RbInSn2F6 (space group Fm-3m) was studied in r2SCAN+rVV10, where its unit cell volume equals 799.6 Å³, its number of formula units Z equals 4 and its volume per atom equals 19.99 Å³.
Within r2SCAN+rVV10, Cs4Cr6S7 (space group Pm) is found to have a cell volume of 447.8 Å³ and a number of atoms in the cell of 17.
Within r2SCAN+rVV10, La2Ni2I (space group Cmcm) is found to have a cell volume of 516.4 Å³ and a number of formula units Z of 4.
Within DFT (r2SCAN), Y2CuGa (space group P4/mmm) is found to have a cell volume V of 87.88 Å³, a number of atoms in the cell of 4 and a volume per atom of 21.97 Å³.
TlKHgTe (space group F-43m) was studied in PET-OMat-S (machine-learned potential), where its unit cell volume equals 565.2 Å³, its number of formula units Z equals 4 and its volume per atom equals 35.32 Å³.
Within rev-vdW-DF2, ZrTe5 (space group Cmcm) is found to have a conventional cell volume of 804.0 Å³, a number of formula units Z of 4 and a volume per atom of 33.50 Å³.
NaLa2CsTe4 (space group P2/m) was studied in vdW-DF3-opt2, where its volume of the unit cell equals 313.5 Å³ and its number of formula units Z equals 1.
Within PET-MAD-S 1.6 (machine-learned potential), RbZnSb (space group P-6m2) is found to have a unit cell volume of 100.3 Å³, a number of formula units Z of 1 and a volume per atom of 33.42 Å³.
LaFeMnSi2 (space group F222) was studied in DFT (PBEsol), where its unit-cell volume (Z = 4) equals 323.5 Å³.
Within DFT (r2SCAN), Co5ZnGe3 (space group P63/mcm) is found to have a volume of the unit cell (18 atoms) of 212.0 Å³ and a volume per atom of 11.78 Å³.
Within DFT (r2SCAN), scheelite-type PbMoO4 is found to have a unit cell volume (Z = 4) of 359.5 Å³.
Within DFT (PBE), InGaMgO4 (space group R3m) is found to have a unit cell volume (hexagonal axes) of 258.3 Å³ and a number of atoms in the cell of 21.